Simulation summary

copper(I) cyanide (CuCN) (P6mm, hexagonal), keeping the AuCN lattice
functional: DD-RSH-CAM
threshold energy for strong absorption (10 per micrometer): 5.108 eV
reflectance (589 nm): 8.924 %
RI at 589 nm: 1.852
optical extinction coefficient at a wavelength of 589 nm: 0.000
RI at 193 nm: 2.094
optical extinction coefficient at a wavelength of 193 nm: 1.089
measured: unstrained CuCN (phase not stated): refractive index = 2.07 (at 589 nm, greatest principal value)

Sr2Cs4Cl4IBr3 (Amm2, orthorhombic)
functional: r²SCAN
threshold energy for strong absorption (10 per micrometer): 5.850 eV
RI at 193 nm: 2.166

Al2ScLaO6 (P-3m1, trigonal)
functional: HSE06
threshold energy for strong absorption (10 per micrometer): 5.642 eV
reflectance (589 nm): 10.97 %
RI at 589 nm: 1.991
optical extinction coefficient at a wavelength of 589 nm: 0.000
RI at 193 nm: 2.650
optical extinction coefficient at a wavelength of 193 nm: 0.515

ScNaS2 (P3m1, trigonal)
functional: r²SCAN
threshold energy for strong absorption (10 per micrometer): 2.931 eV
reflectance (589 nm): 21.23 %
RI at 589 nm: 2.709
optical extinction coefficient at a wavelength of 589 nm: 0.000
RI at 193 nm: 1.633
optical extinction coefficient at a wavelength of 193 nm: 1.719

LuYH2O2S2 (Pm, monoclinic), +2.4% biaxial strain parallel to (001)
functional: GGA-PBEsol
threshold energy for strong absorption (10 per micrometer): 3.536 eV
reflectance (589 nm): 18.50 %
RI at 589 nm: 2.510
optical extinction coefficient at a wavelength of 589 nm: 0.000
optical extinction coefficient at a wavelength of 193 nm: 1.483

Ca3ZnO4 (Amm2)
functional: HSE06
threshold energy for strong absorption (10 per micrometer): 4.957 eV
reflectance (589 nm): 7.242 %
RI at 589 nm: 1.736
optical extinction coefficient at a wavelength of 589 nm: 0.000
RI at 193 nm: 1.949
optical extinction coefficient at a wavelength of 193 nm: 0.235

Ag4Si2TeSSe4 (Pmc21, orthorhombic), 2/2 superlattice
functional: r²SCAN
threshold energy for strong absorption (10 per micrometer): 2.229 eV
reflectance (589 nm): 28.97 %
RI at 589 nm: 3.301
optical extinction coefficient at a wavelength of 589 nm: 0.297
RI at 193 nm: 1.971
optical extinction coefficient at a wavelength of 193 nm: 1.653

SiCl3 (R-3, rhombohedral), at 1 GPa
functional: HSEsol
threshold energy for strong absorption (10 per micrometer): 6.401 eV
reflectance (589 nm): 7.672 %
RI at 589 nm: 1.766
optical extinction coefficient at a wavelength of 589 nm: 0.000
RI at 193 nm: 2.436
optical extinction coefficient at a wavelength of 193 nm: 0.168

chalcopyrite CuBS2
functional: GW (G₀W₀@r2SCAN)
threshold energy for strong absorption (10 per micrometer): 3.666 eV
reflectance (589 nm): 23.64 %
RI at 589 nm: 2.893
optical extinction coefficient at a wavelength of 589 nm: 0.000
RI at 193 nm: 2.056
optical extinction coefficient at a wavelength of 193 nm: 1.405

Ruddlesden-Popper Ba2ZrO4 (I4/mmm), +3% uniaxial strain along [001], other dimensions held
functional: r²SCAN
threshold energy for strong absorption (10 per micrometer): 4.596 eV
reflectance (589 nm): 12.66 %
RI at 589 nm: 2.105
optical extinction coefficient at a wavelength of 589 nm: 0.000
RI at 193 nm: 2.243
optical extinction coefficient at a wavelength of 193 nm: 1.023

Bi4Sr4K2RbCs (I4mm, tetragonal), +0.8% biaxial strain parallel to (001)
functional: HSE06
threshold energy for strong absorption (10 per micrometer): 2.103 eV
reflectance (589 nm): 28.84 %
RI at 589 nm: 3.245
optical extinction coefficient at a wavelength of 589 nm: 0.470
RI at 193 nm: 1.036
optical extinction coefficient at a wavelength of 193 nm: 1.160

GeSeS (Pmmn), 4 + 4 superlattice
functional: r²SCAN
threshold energy for strong absorption (10 per micrometer): 3.159 eV
reflectance (589 nm): 23.55 %
RI at 589 nm: 2.874
optical extinction coefficient at a wavelength of 589 nm: 0.171
RI at 193 nm: 2.211
optical extinction coefficient at a wavelength of 193 nm: 1.881

MoW3S4Se4 (Pm)
functional: B3PW91
threshold energy for strong absorption (10 per micrometer): 2.736 eV
reflectance (589 nm): 32.13 %
RI at 589 nm: 3.617
optical extinction coefficient at a wavelength of 589 nm: 0.000
RI at 193 nm: 2.732
optical extinction coefficient at a wavelength of 193 nm: 2.267

Zr2SnS3Se3 (R3, rhombohedral)
functional: HSE06+D3(BJ)
threshold energy for strong absorption (10 per micrometer): 1.801 eV
reflectance (589 nm): 35.55 %
RI at 589 nm: 3.440
optical extinction coefficient at a wavelength of 589 nm: 1.279
RI at 193 nm: 2.563
optical extinction coefficient at a wavelength of 193 nm: 2.029

AlIrHfSr (F-43m, cubic)
functional: r²SCAN
threshold energy for strong absorption (10 per micrometer): 1.536 eV
reflectance (589 nm): 59.62 %
RI at 589 nm: 5.363
optical extinction coefficient at a wavelength of 589 nm: 3.555
RI at 193 nm: 1.521
optical extinction coefficient at a wavelength of 193 nm: 2.277

Hg3BeS4 (P-43m, cubic)
functional: rMGGAC
threshold energy for strong absorption (10 per micrometer): 2.899 eV
reflectance (589 nm): 21.72 %
RI at 589 nm: 2.721
optical extinction coefficient at a wavelength of 589 nm: 0.242
RI at 193 nm: 2.195
optical extinction coefficient at a wavelength of 193 nm: 1.366

krypton (Kr) (Fm-3m, cubic)
functional: GW (G₀W₀@HSE06)
threshold energy for strong absorption (10 per micrometer): 12.08 eV
reflectance (589 nm): 2.382 %
RI at 589 nm: 1.365
optical extinction coefficient at a wavelength of 589 nm: 0.000
RI at 193 nm: 1.410
optical extinction coefficient at a wavelength of 193 nm: 0.000
measured: Kr (solid, Fm-3m): refractive index = 1.367 (at 589 nm, 67 K)

SnGeSe4 (I-4), 3 + 3 superlattice
functional: HSE06
threshold energy for strong absorption (10 per micrometer): 2.820 eV
reflectance (589 nm): 23.13 %
RI at 589 nm: 2.853
optical extinction coefficient at a wavelength of 589 nm: 0.000
RI at 193 nm: 1.818
optical extinction coefficient at a wavelength of 193 nm: 1.807

Lu4Te3SO3 (C2, monoclinic)
functional: GGA-PBEsol
remark: doubtful: the k-mesh, or the interpolation on it, may be too coarse
threshold energy for strong absorption (10 per micrometer): 0.838 eV
reflectance (589 nm): 21.66 %
RI at 589 nm: 2.631
optical extinction coefficient at a wavelength of 589 nm: 0.499

CsICl6 (R-3, rhombohedral)
functional: WC
threshold energy for strong absorption (10 per micrometer): 2.639 eV
reflectance (589 nm): 19.04 %
RI at 589 nm: 2.548
optical extinction coefficient at a wavelength of 589 nm: 0.000
RI at 193 nm: 1.292
optical extinction coefficient at a wavelength of 193 nm: 0.004

Cu2PbSiTe4 (I222, orthorhombic), keeping the BaCu2SiTe4 lattice
functional: HSE06
threshold energy for strong absorption (10 per micrometer): 2.018 eV
reflectance (589 nm): 39.74 %
RI at 589 nm: 4.305
optical extinction coefficient at a wavelength of 589 nm: 0.656
RI at 193 nm: 1.403
optical extinction coefficient at a wavelength of 193 nm: 1.995

HgZnBa2O4 (P2/m, monoclinic), 1/1 superlattice
functional: r²SCAN
threshold energy for strong absorption (10 per micrometer): 3.611 eV
reflectance (589 nm): 10.63 %
RI at 589 nm: 1.967
optical extinction coefficient at a wavelength of 589 nm: 0.000
RI at 193 nm: 1.790
optical extinction coefficient at a wavelength of 193 nm: 1.109

carbon disulfide (CS2) (Cmce, orthorhombic)
functional: HLE16
threshold energy for strong absorption (10 per micrometer): 3.729 eV
reflectance (589 nm): 12.41 %
RI at 589 nm: 2.088
optical extinction coefficient at a wavelength of 589 nm: 0.000
RI at 193 nm: 1.030
optical extinction coefficient at a wavelength of 193 nm: 0.003

lead metasilicate (PbSiO3) (Pmmn, orthorhombic), keeping the PbCO3 lattice
functional: rev-vdW-DF2
threshold energy for strong absorption (10 per micrometer): 3.750 eV
reflectance (589 nm): 17.37 %
RI at 589 nm: 2.429
optical extinction coefficient at a wavelength of 589 nm: 0.000
RI at 193 nm: 2.356
optical extinction coefficient at a wavelength of 193 nm: 1.349
measured: unstrained PbSiO3 (phase not stated): refractive index = 2.01